First-principles data

We ran PET-OMat-S (machine-learned potential) on Co2NiFe3 (Cmmm) (in the Fe3PtCo2 lattice) and found that its lowest optical phonon at the zone centre (negative if imaginary) is 125.5 cm⁻¹. When Bi7Sb3 (R3m) is calculated with r²SCAN+rVV10, the interband ε2 (0.5 eV) is 89, the interband ε2 (0.75 eV) is 71, the interband ε2 (1 eV) is 63, the interband ε2 (1.25 eV) is 62, the interband ε2 (1.5 eV) is 56 and the interband ε2 (2 eV) is 47. When CaAc2RhO6 (P21/c) is calculated with r²SCAN shifted to the HSE06 gap, the calculated onset above band gap is 0.03 eV, the onset of direct absorption at 10 per μm is 1.84 eV, the direct absorption at 589 nm is 37 per μm and the efficiency of an ideal solar cell 0.5 μm thick by direct absorption is 20.5 %. When Th2TlK3S6 (C2/m) is calculated with r²SCAN+rVV10 shifted to the HSE06 gap, the calculated onset above band gap is 0.84 eV, the onset of direct absorption at 10 per μm is 3.14 eV, the direct absorption at 589 nm is 0.00 per μm and the efficiency of an ideal solar cell 0.5 μm thick by direct absorption is 5.5 %. When TiO2 (Pnma) is calculated with r²SCAN, the calculated band gap is 3.21 eV. In the lab, TiO2 (phase not stated) shows a band gap of 3.2 eV (bulk). When Mg3TaN3 (Cmcm) is calculated with LDA+SOC, the formation energy is -1.02 eV per atom. We ran PBEsol on CaNaK2F6 (Fm-3m) (P = 6 GPa) and found that its lowest optical phonon at the zone centre (negative if imaginary) is -108.7 cm⁻¹. When N on O's site in Mg2Mo3O8 (P63mc) (site 2a at 0 0 0.05) is calculated with r²SCAN with HSE06 band edges, the transition level above valence band (0/-1) is 1.50 eV and the transition level below conduction band (0/-1) is 1.49 eV. When Ru3WSc2 (Cmmm) is calculated with r²SCAN, the plasma frequency is 4.06 eV, the rms Fermi velocity is 6.23 ×10⁵ m/s, the resistivity times mean free path is 19.4 ×10⁻¹⁶ Ω m², the lowest plasma frequency is 3.03 eV, the highest plasma frequency is 4.65 eV and the resistivity times mean free path along best axis is 14.6 ×10⁻¹⁶ Ω m². When Ga2HfCl4F2 (C2/m) is calculated with r²SCAN+rVV10, the energy above hull is 119 meV/atom, the cohesive energy is 4.24 eV/atom, the density is 4.01 g/cm³ and the formation energy with spin-orbit coupling is -2.045 eV/atom. When the (100) surface of Au3Sn2Bi (P21/m) (14.4 Å film) is calculated with LDA (remark: doubtful: it includes the strain energy of another functional's geometry), the surface energy is 0.75 J/m². We ran r²SCAN on AlGaCu2Te4 (I-4) and found that its powder d is 88.2 pm/V, its largest d with pump and harmonic polarised alike is 121 pm/V and its Miller ratio is 0.121 pm/V. When cubic Laves phase Al2La is calculated with PBEsol+SOC, the density of states within about 0.2 eV of the Fermi level is 0.639 states/eV per atom. We ran r²SCAN on Zn17TiHf (R3m) (remark: metallic, and in good metals electrons carry most of the heat) and found that its bulk over shear modulus is 1.65, its longitudinal sound speed is 4.85 km/s, its transverse sound speed is 2.80 km/s, its mean sound speed is 3.11 km/s, its Debye temperature is 380 K and its minimum lattice thermal conductivity is 0.98 W/(m K). When Pt8Ho2B (Amm2) is calculated with r²SCAN, the density is 17.77 g/cm³, the energy above competing phases is 75 meV/atom and the states at Fermi level is 0.42 per eV per atom. We ran r²SCAN on Ti4Se5S (C2/m) and found that its states at the Fermi level is 0.40 per eV per atom.